Computed values

According to r2SCAN meta-GGA, NbPdGa2 [P4/mmm] has an average QTAIM atomic volume of Nb of 16.3 Å³, an average QTAIM atomic volume of Pd of 16.6 Å³ and an average QTAIM atomic volume of Ga of 14.3 Å³. According to r2SCAN+U+rVV10, Cs2MoI5Br [I4mm] has an average QTAIM atomic volume of Cs of 38.6 Å³, an average QTAIM atomic volume of Mo of 16.3 Å³, an average QTAIM atomic volume of I of 45.5 Å³ and an average QTAIM atomic volume of Br of 40.0 Å³. At the r2SCAN meta-GGA level, Cr2NiRu [I4/mmm] shows an average QTAIM atomic volume of Cr of 10.4 Å³, an average QTAIM atomic volume of Ni of 12.4 Å³ and an average QTAIM atomic volume of Ru of 16.8 Å³. At the r2SCAN meta-GGA level, ScZrCo [Cmc21] shows an average QTAIM atomic volume of Sc of 13.3 Å³, an average QTAIM atomic volume of Zr of 19.9 Å³ and an average QTAIM atomic volume of Co of 24.8 Å³. According to r2SCAN meta-GGA, Cs3RbAg2F9 [P-3m1] has an average QTAIM atomic volume of Cs of 34.4 Å³, an average QTAIM atomic volume of Rb of 22.5 Å³, an average QTAIM atomic volume of Ag of 13.5 Å³ and an average QTAIM atomic volume of F of 15.3 Å³. According to r2SCAN meta-GGA, CsBi(SO4)2 [R-3] has an average QTAIM atomic volume of Cs of 36.3 Å³, an average QTAIM atomic volume of Bi of 17.8 Å³, an average QTAIM atomic volume of S of 3.6 Å³ and an average QTAIM atomic volume of O of 17.0 Å³. At the r2SCAN meta-GGA level, Ca5Cu3 [I4/mcm] shows an average QTAIM atomic volume of Ca of 17.9 Å³ and an average QTAIM atomic volume of Cu of 41.8 Å³. At the r2SCAN meta-GGA level, CaLaNiPd [Amm2] shows an average QTAIM atomic volume of Ca of 14.6 Å³, an average QTAIM atomic volume of La of 24.8 Å³, an average QTAIM atomic volume of Ni of 24.0 Å³ and an average QTAIM atomic volume of Pd of 29.7 Å³. According to r2SCAN+rVV10, Cs2ThIBr5 [I4mm] has an average QTAIM atomic volume of Cs of 40.7 Å³, an average QTAIM atomic volume of Th of 21.0 Å³, an average QTAIM atomic volume of I of 48.9 Å³ and an average QTAIM atomic volume of Br of 41.4 Å³. At the r2SCAN meta-GGA level, Y3Pt12Ga [P4/mmm] shows an average QTAIM atomic volume of Y of 12.1 Å³, an average QTAIM atomic volume of Pt of 18.3 Å³ and an average QTAIM atomic volume of Ga of 10.5 Å³. At the r2SCAN meta-GGA level, Au4InGa2 [R-3m] shows an average QTAIM atomic volume of Au of 23.7 Å³, an average QTAIM atomic volume of In of 17.6 Å³ and an average QTAIM atomic volume of Ga of 15.4 Å³. At the r2SCAN meta-GGA level, Pd3B [P6322] shows an average QTAIM atomic volume of Pd of 15.7 Å³ and an average QTAIM atomic volume of B of 6.1 Å³. According to r2SCAN+rVV10, boehmite (AlO(OH)) [Cmc21] has an average QTAIM atomic volume of Al of 3.1 Å³, an average QTAIM atomic volume of O of 13.5 Å³ and an average QTAIM atomic volume of H of 1.4 Å³. According to r2SCAN meta-GGA, BiSiF7 [P21] has an average QTAIM atomic volume of Bi of 16.1 Å³, an average QTAIM atomic volume of Si of 2.3 Å³ and an average QTAIM atomic volume of F of 13.8 Å³. According to r2SCAN meta-GGA, AcGa3(BO3)4 [R32] has an average QTAIM atomic volume of Ga of 7.0 Å³, an average QTAIM atomic volume of Ac of 19.7 Å³, an average QTAIM atomic volume of B of 1.5 Å³ and an average QTAIM atomic volume of O of 13.0 Å³. At the r2SCAN meta-GGA level, MgRhSn4 [I4/mcm] shows an average QTAIM atomic volume of Mg of 6.6 Å³, an average QTAIM atomic volume of Rh of 21.7 Å³ and an average QTAIM atomic volume of Sn of 26.4 Å³. According to r2SCAN meta-GGA, La5ScZn6 [Immm] has an average QTAIM atomic volume of La of 25.4 Å³, an average QTAIM atomic volume of Sc of 13.6 Å³ and an average QTAIM atomic volume of Zn of 26.3 Å³. According to r2SCAN+rVV10, FrYSe4 [P4/nbm] has an average QTAIM atomic volume of Fr of 42.7 Å³, an average QTAIM atomic volume of Y of 15.0 Å³ and an average QTAIM atomic volume of Se of 30.0 Å³. According to r2SCAN meta-GGA, Ni4PdPt [Pmmm] has an average QTAIM atomic volume of Ni of 10.6 Å³, an average QTAIM atomic volume of Pd of 14.8 Å³ and an average QTAIM atomic volume of Pt of 16.3 Å³. At the r2SCAN+rVV10 level, SrCa3Te4 [Cmmm] shows an average QTAIM atomic volume of Sr of 19.8 Å³, an average QTAIM atomic volume of Ca of 15.0 Å³ and an average QTAIM atomic volume of Te of 50.3 Å³. According to r2SCAN meta-GGA, Ca2NiIr3Ge4 [P-4m2] has an average QTAIM atomic volume of Ca of 13.1 Å³, an average QTAIM atomic volume of Ni of 14.6 Å³, an average QTAIM atomic volume of Ir of 24.1 Å³ and an average QTAIM atomic volume of Ge of 15.9 Å³. According to r2SCAN meta-GGA, Hf2Ir3Pt3 [Pmmm] has an average QTAIM atomic volume of Hf of 11.1 Å³, an average QTAIM atomic volume of Ir of 17.1 Å³ and an average QTAIM atomic volume of Pt of 17.2 Å³. At the r2SCAN meta-GGA level, RbAg5F8 [C2/m] shows an average QTAIM atomic volume of Rb of 24.9 Å³, an average QTAIM atomic volume of Ag of 16.5 Å³ and an average QTAIM atomic volume of F of 13.4 Å³. According to r2SCAN meta-GGA, Sc4Pt3Ge [R-3m] has an average QTAIM atomic volume of Sc of 10.4 Å³, an average QTAIM atomic volume of Pt of 26.5 Å³ and an average QTAIM atomic volume of Ge of 22.9 Å³.